{"compound": "Mo₇Tc", "space_group": "No. 123", "method": "GGA-PBEsol", "logarithmic average phonon frequency ω_log [meV]": 21.4, "defect-free London length λL [nm]": 44, "clean-limit coherence length [nm]": 36, "superconducting gap variation over the Fermi surface [%]": 37, "product λ⟨ω²⟩ of EPC constant and mean square phonon frequency [meV²]": 417}
{"compound": "CaLa₃Pt₈", "space_group": "No. 160", "method": "r2SCAN meta-GGA", "unscreened Drude plasma frequency ħω_p [eV]": 3.29, "lowest plasmon energy ħω_pl [eV]": 12.06, "plasmonic quality factor −ε1/ε2 at 633 nm": 0.19, "solar-weighted absorptance of an optically thick sample [%]": 41, "daylight transmittance of a 10 nm film [%]": 24, "bandwidth of hyperbolic dispersion [eV]": 0.00}
{"compound": "La2CuS4", "space_group": "P21/m", "method": "HSE06 hybrid DFT", "calculated band gap Eg [eV]": 0.00}
{"compound": "MnRh", "space_group": "No. 65", "method": "r2SCAN meta-GGA", "heat of formation [eV/atom]": -0.38}
{"compound": "Y₄ZrSc₃P₄", "space_group": "No. 12", "method": "r2SCAN meta-GGA", "electronic DOS in a window of about ±0.4 eV centered on the Fermi energy [states/eV per atom]": 0.996, "highest Γ-point phonon frequency of the simulation cell [cm^-1]": 280.7, "YScP–YZrP mixing energy (I4/mmm endmembers as reference) [meV atom⁻¹]": 8.840}
{"compound": "TiRuP", "space_group": "P-62m", "method": "r2SCAN meta-GGA", "percent a-axis strain at 1% volumetric strain": 0.30, "relative change in cell parameter c (%) for a relative volume change of 1%": 0.39}
{"compound": "Zr₃Sn₂B₄", "space_group": "No. 164", "method": "r2SCAN meta-GGA", "heat of formation [eV/atom]": -0.76}
{"compound": "Rh₃Pd", "space_group": "No. 123", "method": "r2SCAN meta-GGA", "reflectivity (450 nm) [%]": 77, "reflectivity (550 nm) [%]": 80, "reflectivity (633 nm) [%]": 82, "reflectivity (650 nm) [%]": 82}
{"compound": "ZnNiTiO₄", "space_group": "No. 91", "method": "r²SCAN+U", "unsigned quadrupole coupling constant (QCC) of Ni [MHz]": 2.51, "highest pure quadrupole resonance frequency of nickel [MHz]": 1.26, "titanium electric field gradient (Vzz) [×10²¹ V/m²]": -0.76, "quadrupole asymmetry parameter for titanium": 0.08, "unsigned quadrupole coupling constant (QCC) of Ti [MHz]": 4.54, "highest pure quadrupole resonance frequency of titanium [MHz]": 0.972}
{"compound": "VWNiIr", "space_group": "No. 47", "method": "r2SCAN meta-GGA", "density of states at the Fermi level with spin-orbit coupling [per eV per atom]": 0.55, "cohesive energy with SOC [eV/atom]": 6.07}
{"compound": "Ba₄Ge₅Si₂", "space_group": "No. 10", "method": "r2SCAN meta-GGA", "Ba 5d partial density of states at the Fermi level per eV per Ba atom": 0.43, "Ge 4s partial density of states at the Fermi level per eV per Ge atom": 0.043, "Ge 4p partial density of states at the Fermi level per eV per Ge atom": 0.30, "Si 3p partial density of states at the Fermi level per eV per Si atom": 0.25}
{"compound": "LaAg₃", "space_group": "No. 194", "method": "r2SCAN meta-GGA", "unscreened Drude plasma frequency ħω_p [eV]": 3.89, "lowest bare plasma energy over all polarisations [eV]": 3.80, "lowest plasmon energy ħω_pl [eV]": 9.51, "plasmonic quality factor −ε1/ε2 at 633 nm": 1.1, "solar-weighted absorptance of an optically thick sample [%]": 36, "daylight transmittance of a 10 nm film [%]": 41}
{"compound": "NiRhSe₄", "space_group": "No. 10", "method": "r²SCAN+rVV10", "elastic stiffness constant C11 [GPa]": 71.4, "elastic stiffness constant C12 [GPa]": 31.8, "elastic stiffness constant C13 [GPa]": 39.5, "elastic stiffness constant C22 [GPa]": 160, "elastic stiffness constant C23 [GPa]": 66.1, "elastic stiffness constant C33 [GPa]": 150}
{"compound": "Sr₂Au₂ZnSi₅", "space_group": "No. 38", "system": "+1% uniaxial strain along [100], other dimensions held", "method": "GGA-PBEsol", "remark": "without LO-TO splitting", "highest-frequency Γ mode without LO–TO splitting [cm^-1]": 345}
{"compound": "ZrNbSb", "space_group": "No. 139", "system": "-2% biaxial strain in the (100) plane", "method": "PET-MAD-S 1.6 (machine-learned potential)", "remark": "without LO-TO splitting", "highest-frequency Γ mode without LO–TO splitting [cm^-1]": 219}
{"compound": "Y₁₀RhAl₃ (10-11)", "space_group": "No. 194", "system": "Y-terminated, with Y and 2 Al beneath and, on the other side, Y-terminated, with 2 Al beneath", "method": "r2SCAN meta-GGA", "avg. surface energy γs [J/m²]": 1.21, "average of the principal surface stresses (mean of both faces, tension positive) [N/m]": 1.3}